Simulation summary

According to vdW-DF, monoclinic FeV2TeS5 [Cm, monoclinic] has a magnetization M of 0.19 μB/atom.
According to r²SCAN, Sc6Co5Zn [Immm] has a magnetization M of 0.20 μB/atom.
According to r²SCAN, orthorhombic Ba2LaMn3O7 [Pmmm, orthorhombic] (remark: the magnetic order is undecided) has a magnetization M of 0.00 μB/atom.
At the r²SCAN level, rhombohedral Ba4YMn3O12 [R-3m, rhombohedral] shows a magnetization M of 0.00 μB/atom.
At the r²SCAN level, hexagonal AcFePdH6 [P-6m2, hexagonal] shows a magnetization M of 0.00 μB/atom.
According to r²SCAN, monoclinic Rh5AuC4 [P21/m, monoclinic] has a magnetization M of 0.00 μB/atom.
According to r²SCAN, trigonal CaMg2F6 [P-31m, trigonal] has a magnetization M of 0.00 μB/atom.
At the r²SCAN level, γ-LiAlSiO4 shows a magnetization M of 0.00 μB/atom.